## Zr₀.₅₅Al₀.₂₇Ni₀.₁₈ metallic glass
r2SCAN results
remark: a learned potential made the glass; this method failed its lab check
total thermal conductivity (600 K): 8.57 W/(m K)

## Zr₀.₄₁Be₀.₂₃Ti₀.₁₄Cu₀.₁₂Ni₀.₁ metallic glass
r2SCAN results
remark: a learned potential made the glass; this method failed its lab check
total thermal conductivity (100 K): 1.82 W/(m K)
total thermal conductivity (150 K): 2.56 W/(m K)
total thermal conductivity (200 K): 3.26 W/(m K)
total thermal conductivity (250 K): 3.96 W/(m K)
total thermal conductivity (400 K): 6.06 W/(m K)
total thermal conductivity (500 K): 7.49 W/(m K)